DFT results

1. orthorhombic Sr$_{2}$MgBiSb (Cmc2$_{1}$), at 600 kelvin: r2SCAN+rVV10 lattice thermal conductivity 0.81 W/(m K), isotopically pure lattice thermal conductivity 0.81 W/(m K), lattice thermal conductivity in 100 nm grains 0.67 W/(m K), lattice thermal diffusivity 0.68 mm²/s, isochoric heat capacity 1.20 MJ/(m³ K), heat capacity weighted anharmonic linewidth percent of frequency 4.3
2. rhombohedral Ba$_{2}$Au$_{6}$SnSi (R$\bar{3}$m): r2SCAN meta-GGA unscreened plasma energy of free electrons 4.24 eV, least unscreened plasma energy over polarisations 4.08 eV, lowest plasmon 10.44 eV, plasmonic quality −ε1/ε2 at 633 nm 0.40, sunlight absorbed by an opaque piece 38 %, daylight through a 10 nm film 32 %
3. orthorhombic ordered ZnSe$_{0.125}$Te$_{0.875}$ (Pmm2): r2SCAN meta-GGA mean electron effective mass 0.13 electron masses
4. tetragonal CsKCaI$_{4}$ (I4mm): r2SCAN+rVV10 electron density of states mass 1.4 m_e, effective density of conduction states at 300 K 4.1e+19 per cm³, distance to the next conduction band 0.19 eV, hole mass 2.3 m_e, hole density of states mass 3.6 m_e, effective density of valence states at 300 K 1.7e+20 per cm³
5. triclinic CaBi$_{7}$Ti$_{6}$O$_{24}$ (P1): r2SCAN meta-GGA calculated least direct gap 0.78 eV, calculated band gap with spin-orbit coupling 0.25 eV
6. orthorhombic BaHoAgSe$_{3}$ (Cmcm): r2SCAN+rVV10 nearest neighbours (Ag–Se) 2.60 Å, nearest neighbours (Ho–Se) 2.88 Å, nearest neighbours (Ba–Se) 3.22 Å
7. monoclinic K$_{5}$AlW$_{6}$O$_{22}$ (C2): r2SCAN meta-GGA mean Bader basin volume (K) 20.4 Å³, mean Bader basin volume (Al) 3.6 Å³, mean Bader basin volume (W) 9.7 Å³, mean Bader basin volume (O) 16.3 Å³
8. Cr3RuN (Pm-3m): r2SCAN meta-GGA colour CIELAB (L*) 83, colour CIELAB (a*) 0.00, colour CIELAB (b*) 7, colour CIELAB (C*) 7
9. monoclinic Ba$_{6}$Sr$_{2}$Ca (P2$_{1}$/m): r2SCAN meta-GGA field gradient Vzz (Ca) 0.78 ×10²¹ V/m², field gradient's asymmetry (Ca) 0.04, quadrupole coupling size (Ca) 0.768 MHz, highest NQR line (Ca) 0.164 MHz
10. monoclinic Mg$_{2}$CoNb$_{2}$O$_{8}$ (C2/c): r2SCAN+U electron mass (at 32° from the normal to the ab plane) 2.4 m_e, electron mass (at 17° from [10−1]) 3.5 m_e, electron mass (along b) 11 m_e
11. Sr2IrZn2 (C2/m): r2SCAN meta-GGA absorption of a small sphere in water (400 to 700 nm) 21 μm²/μm³, absorption of a small sphere in water (700 to 1350 nm) 9.1 μm²/μm³
12. hexagonal Zr$_{5}$MnSb$_{3}$ (P$\bar{6}$2m): r2SCAN meta-GGA mean Bader charge (Zr) 1.08 e, mean Bader charge (Mn) -0.76 e, mean Bader charge (Sb) -1.54 e
13. orthorhombic Ta$_{2}$FeCo (Amm2): r2SCAN meta-GGA resistivity times mean free path along worst axis 21.6 ×10⁻¹⁶ Ω m², spin polarisation of current -14 %
14. In2Sn2S5 (C2/m): r2SCAN+rVV10 layer ionisation energy 5.35 eV, layer electron affinity 4.45 eV, layer thickness between outermost nuclei 6.38 Å, layer spacing in the crystal 8.48 Å, shortest contact between layers 3.06 Å
15. orthorhombic Li$_{8}$O$_{2}$BrCl$_{3}$ (Amm2): HSE06 hybrid DFT mean distance from Cl to its 9 nearest neighbours 2.715 Å
16. monoclinic CsTi$_{3}$O(PO$_{4}$)(P$_{2}$O$_{7}$)$_{2}$ (Cm): r2SCAN meta-GGA elastic constant (C46) 5.3 GPa